Task: estimate the DFT (r2SCAN) result for CoRuIr2 [No. 139].
Answer: unscreened plasma frequency 7.06 eV, Fermi velocity vF (rms) 4.83 ×10⁵ m/s, ρ0λ product 5.30 ×10⁻¹⁶ Ω m², lowest free-carrier plasma energy 6.00 eV, largest intraband plasma frequency 7.53 eV and product of bulk resistivity and mean free path (ρ0λ) along the optimal axis 4.86 ×10⁻¹⁶ Ω m²

Task: estimate the DFT (r2SCAN) result for NiAu14In [No. 38].
Answer: unscreened plasma frequency 5.64 eV, Fermi velocity vF (rms) 8.13 ×10⁵ m/s, ρ0λ product 13.9 ×10⁻¹⁶ Ω m², lowest free-carrier plasma energy 5.14 eV, largest intraband plasma frequency 6.15 eV and product of bulk resistivity and mean free path (ρ0λ) along the optimal axis 12.5 ×10⁻¹⁶ Ω m²

Task: estimate the DFT (r2SCAN) result for CoNi5Zn4 [No. 123].
Answer: unscreened plasma frequency 5.55 eV, Fermi velocity vF (rms) 5.71 ×10⁵ m/s, ρ0λ product 10.7 ×10⁻¹⁶ Ω m², lowest free-carrier plasma energy 5.18 eV, largest intraband plasma frequency 6.20 eV and product of bulk resistivity and mean free path (ρ0λ) along the optimal axis 10.6 ×10⁻¹⁶ Ω m²

Task: estimate the DFT (r2SCAN) result for DyRhGe2 [No. 71].
Answer: unscreened plasma frequency 3.25 eV, Fermi velocity vF (rms) 5.58 ×10⁵ m/s, ρ0λ product 26.9 ×10⁻¹⁶ Ω m², lowest free-carrier plasma energy 1.91 eV, largest intraband plasma frequency 4.84 eV and product of bulk resistivity and mean free path (ρ0λ) along the optimal axis 12.6 ×10⁻¹⁶ Ω m²

Task: estimate the DFT (r2SCAN) result for Sc5Pd4Zn [P4/mmm].
Answer: unscreened plasma frequency 5.42 eV, Fermi velocity vF (rms) 5.47 ×10⁵ m/s, ρ0λ product 9.52 ×10⁻¹⁶ Ω m², lowest free-carrier plasma energy 4.77 eV, largest intraband plasma frequency 5.72 eV and product of bulk resistivity and mean free path (ρ0λ) along the optimal axis 8.85 ×10⁻¹⁶ Ω m²

Q: What does DFT (r2SCAN) give for BaAgAu4 [No. 216]?
A: The unscreened plasma frequency is 4.20 eV, the Fermi velocity vF (rms) is 5.74 ×10⁵ m/s and the ρ0λ product is 18.8 ×10⁻¹⁶ Ω m².

Task: estimate the DFT (r2SCAN) result for Ce3Ni2Si8 [No. 65].
Answer: unscreened plasma frequency 2.62 eV, Fermi velocity vF (rms) 3.10 ×10⁵ m/s, ρ0λ product 26.5 ×10⁻¹⁶ Ω m², lowest free-carrier plasma energy 1.72 eV, largest intraband plasma frequency 2.98 eV and product of bulk resistivity and mean free path (ρ0λ) along the optimal axis 21.1 ×10⁻¹⁶ Ω m²

Task: estimate the DFT (r2SCAN) result for Ca2CoNi3As4 [P-4m2].
Answer: unscreened plasma frequency 3.90 eV, Fermi velocity vF (rms) 4.69 ×10⁵ m/s, ρ0λ product 16.5 ×10⁻¹⁶ Ω m², lowest free-carrier plasma energy 2.87 eV, largest intraband plasma frequency 4.32 eV and product of bulk resistivity and mean free path (ρ0λ) along the optimal axis 13.3 ×10⁻¹⁶ Ω m²

Q: What does DFT (r2SCAN) give for SrRh2Bi2 [P21/m]?
A: The unscreened plasma frequency is 3.50 eV, the Fermi velocity vF (rms) is 4.39 ×10⁵ m/s, the ρ0λ product is 18.9 ×10⁻¹⁶ Ω m², the lowest free-carrier plasma energy is 2.13 eV, the largest intraband plasma frequency is 4.34 eV and the product of bulk resistivity and mean free path (ρ0λ) along the optimal axis is 12.8 ×10⁻¹⁶ Ω m².

Q: What does DFT (r2SCAN) give for Sc4AuGeC [No. 63]?
A: The unscreened plasma frequency is 2.20 eV, the Fermi velocity vF (rms) is 2.85 ×10⁵ m/s, the ρ0λ product is 31.4 ×10⁻¹⁶ Ω m², the lowest free-carrier plasma energy is 1.39 eV, the largest intraband plasma frequency is 2.70 eV and the product of bulk resistivity and mean free path (ρ0λ) along the optimal axis is 20.6 ×10⁻¹⁶ Ω m².

Q: What does DFT (r2SCAN) give for SrPdAs [No. 194]?
A: The unscreened plasma frequency is 4.66 eV, the Fermi velocity vF (rms) is 5.68 ×10⁵ m/s, the ρ0λ product is 16.5 ×10⁻¹⁶ Ω m², the lowest free-carrier plasma energy is 1.04 eV, the largest intraband plasma frequency is 5.66 eV and the product of bulk resistivity and mean free path (ρ0λ) along the optimal axis is 11.7 ×10⁻¹⁶ Ω m².

Q: What does DFT (r2SCAN) give for Mn6FeIr [No. 123]?
A: The unscreened plasma frequency is 3.11 eV, the Fermi velocity vF (rms) is 3.52 ×10⁵ m/s, the ρ0λ product is 19.8 ×10⁻¹⁶ Ω m², the lowest free-carrier plasma energy is 3.06 eV, the largest intraband plasma frequency is 3.13 eV and the product of bulk resistivity and mean free path (ρ0λ) along the optimal axis is 19.4 ×10⁻¹⁶ Ω m².

Task: estimate the DFT (r2SCAN) result for Nb2Co2Ga [No. 71].
Answer: unscreened plasma frequency 4.33 eV, Fermi velocity vF (rms) 3.46 ×10⁵ m/s, ρ0λ product 9.70 ×10⁻¹⁶ Ω m², lowest free-carrier plasma energy 3.82 eV, largest intraband plasma frequency 4.83 eV and product of bulk resistivity and mean free path (ρ0λ) along the optimal axis 8.86 ×10⁻¹⁶ Ω m²

Task: estimate the DFT (r2SCAN) result for TbZn12 [No. 139].
Answer: unscreened plasma frequency 5.90 eV, Fermi velocity vF (rms) 10.8 ×10⁵ m/s, ρ0λ product 15.9 ×10⁻¹⁶ Ω m², lowest free-carrier plasma energy 5.14 eV, largest intraband plasma frequency 7.17 eV and product of bulk resistivity and mean free path (ρ0λ) along the optimal axis 11.2 ×10⁻¹⁶ Ω m²

Q: What does DFT (r2SCAN) give for Ag4Al [No. 87]?
A: The unscreened plasma frequency is 8.38 eV, the Fermi velocity vF (rms) is 12.7 ×10⁵ m/s, the ρ0λ product is 9.22 ×10⁻¹⁶ Ω m², the lowest free-carrier plasma energy is 8.37 eV, the largest intraband plasma frequency is 8.40 eV and the product of bulk resistivity and mean free path (ρ0λ) along the optimal axis is 9.10 ×10⁻¹⁶ Ω m².

Task: estimate the r²SCAN+U result for Al2PuAmO6 [No. 121].
Answer: unscreened plasma frequency 0.55 eV, Fermi velocity vF (rms) 0.86 ×10⁵ m/s, ρ0λ product 151 ×10⁻¹⁶ Ω m², lowest free-carrier plasma energy 0.51 eV, largest intraband plasma frequency 0.63 eV and product of bulk resistivity and mean free path (ρ0λ) along the optimal axis 144 ×10⁻¹⁶ Ω m²

Task: estimate the DFT (r2SCAN) result for AlTa7N8 [No. 225].
Answer: unscreened plasma frequency 6.00 eV, Fermi velocity vF (rms) 5.75 ×10⁵ m/s and ρ0λ product 8.51 ×10⁻¹⁶ Ω m²

Task: estimate the DFT (r2SCAN) result for Y4AgSeS2 [No. 10].
Answer: unscreened plasma frequency 3.22 eV, Fermi velocity vF (rms) 3.88 ×10⁵ m/s, ρ0λ product 19.9 ×10⁻¹⁶ Ω m², lowest free-carrier plasma energy 2.93 eV, largest intraband plasma frequency 3.68 eV and product of bulk resistivity and mean free path (ρ0λ) along the optimal axis 16.1 ×10⁻¹⁶ Ω m²

Task: estimate the DFT (r2SCAN) result for Ba2Pt6InSi [C2/m].
Answer: unscreened plasma frequency 2.96 eV, Fermi velocity vF (rms) 4.56 ×10⁵ m/s, ρ0λ product 28.5 ×10⁻¹⁶ Ω m², lowest free-carrier plasma energy 2.27 eV, largest intraband plasma frequency 3.45 eV and product of bulk resistivity and mean free path (ρ0λ) along the optimal axis 23.7 ×10⁻¹⁶ Ω m²

Q: What does DFT (r2SCAN) give for TbPtGe [No. 62]?
A: The unscreened plasma frequency is 3.99 eV, the Fermi velocity vF (rms) is 5.35 ×10⁵ m/s, the ρ0λ product is 17.6 ×10⁻¹⁶ Ω m², the lowest free-carrier plasma energy is 3.46 eV, the largest intraband plasma frequency is 4.82 eV and the product of bulk resistivity and mean free path (ρ0λ) along the optimal axis is 12.0 ×10⁻¹⁶ Ω m².

Q: What does DFT (r2SCAN) give for Y6IrS5 [No. 12]?
A: The unscreened plasma frequency is 2.26 eV, the Fermi velocity vF (rms) is 2.63 ×10⁵ m/s, the ρ0λ product is 26.8 ×10⁻¹⁶ Ω m², the lowest free-carrier plasma energy is 1.98 eV, the largest intraband plasma frequency is 2.40 eV and the product of bulk resistivity and mean free path (ρ0λ) along the optimal axis is 23.6 ×10⁻¹⁶ Ω m².

Q: What does DFT (r2SCAN) give for Na6InSn2 [R-3m]?
A: The unscreened plasma frequency is 2.19 eV, the Fermi velocity vF (rms) is 3.93 ×10⁵ m/s, the ρ0λ product is 43.7 ×10⁻¹⁶ Ω m², the lowest free-carrier plasma energy is 2.16 eV, the largest intraband plasma frequency is 2.24 eV and the product of bulk resistivity and mean free path (ρ0λ) along the optimal axis is 43.6 ×10⁻¹⁶ Ω m².

Q: What does DFT (r2SCAN) give for Sr3PdIn3Ge2 [No. 189]?
A: The unscreened plasma frequency is 3.09 eV, the Fermi velocity vF (rms) is 4.93 ×10⁵ m/s, the ρ0λ product is 27.7 ×10⁻¹⁶ Ω m², the lowest free-carrier plasma energy is 2.80 eV, the largest intraband plasma frequency is 3.22 eV and the product of bulk resistivity and mean free path (ρ0λ) along the optimal axis is 26.8 ×10⁻¹⁶ Ω m².

Task: estimate the DFT (r2SCAN) result for Ti6O2N [No. 162].
Answer: unscreened plasma frequency 2.70 eV, Fermi velocity vF (rms) 2.23 ×10⁵ m/s, ρ0λ product 15.9 ×10⁻¹⁶ Ω m², lowest free-carrier plasma energy 2.66 eV, largest intraband plasma frequency 2.78 eV and product of bulk resistivity and mean free path (ρ0λ) along the optimal axis 14.8 ×10⁻¹⁶ Ω m²